DFT results

| Crystal | Space group | System | Theory | Remark | Result |
|---|---|---|---|---|---|
| Ag$_2$MnSeO$_6$ | #146 | lattice fixed to that of Ag$_2$MnTeO$_6$ | HSE | - | magnetic moment 0.30 Bohr magnetons per atom |
| RbCuBr3 | I4/mmm | - | r2SCAN+rVV10 | may be too low, without LO-TO splitting | largest phonon frequency in the Brillouin zone 269 cm⁻¹ |
| RhCo$_2$Pt$_2$Al$_5$ | #123 | - | HSE | doubtful | formation enthalpy -0.95 eV per atom |
| CaIn$_2$SnN$_4$ | #31 | - | r²SCAN | - | B$_0$ 124 GPa |
| Y(SeO$_3$)F | #11 | vacancy on the oxygen sublattice (V$_\text{O}$), site multiplicity 2, Wyckoff letter e, coordinates 0.08 0.25 0.48 | HSE | - | (+/2+) charge transition level above the VBM 1.40 eV; (+/2+) charge transition level below the CBM 4.10 eV; (0/+) charge transition level above the VBM 2.07 eV; (0/+) charge transition level below the CBM 3.43 eV |
| CoSi on ZnO(000-1) | - | - | r²SCAN | - | interface energy -1.09 J m-2 |
| In$_4$NAs$_3$ | #160 | (0001) in-plane biaxial strain of -0.8% | r²SCAN | - | calculated VBM–CBM gap 0.00 eV |
| SnC6P2H18Cl4 | P21/c | - | HSE | - | calculated VBM–CBM gap 4.44 eV |
| Al(OH)$_2$I·2H$_2$O | #15 | - | r2SCAN+rVV10 shifted to the HSE06 gap | - | long-wavelength limit of the optical refractive index n$_∞$ 1.66; ion-clamped dielectric constant 2.74; refractive index at 589 nm 1.68; long-wavelength birefringence 0.057; birefringence at 589 nm 0.061; ν$_d$ 37 |
| BaLaCuS$_3$ | #11 | - | HSE | - | calculated VBM–CBM gap 1.84 eV |
| Ir$_4$PdB$_4$ | #2 | - | r²SCAN | - | avg. Bader charge (Ir) -0.35 e; avg. Bader charge (Pd) 0.10 e; avg. Bader charge (B) 0.32 e |
| Cd7HgS7Se | R3m | - | GGA-PBEsol | - | mean atomic volume 25.3 Å³ per atom |
| HgSc2S4 | Fd-3m | - | r2SCAN+rVV10 | - | formation enthalpy -1.66 eV per atom |
| LaCuW$_2$O$_8$ | #2 | - | r2SCAN shifted to the HSE06 gap | - | long-wavelength limit of the optical refractive index n$_∞$ 2.16; ion-clamped dielectric constant 4.67; refractive index at 589 nm 2.27; long-wavelength birefringence 0.242; birefringence at 589 nm 0.324; ν$_d$ 12 |
| CuIrSiS$_4$ | #74 | (1 0 1)-oriented surface, half a layer of Si termination above Cu, from the bulk band edges | r²SCAN | - | surface ionization energy 5.55 eV |
| rhombohedral NiS(11$\bar{2}$0)/fcc Cu(100), lattice match 2 | - | - | r2SCAN+rVV10 | - | ideal work of separation 2.02 J m-2; minimum distance across the interface d$_{min}$ 2.25 angstrom |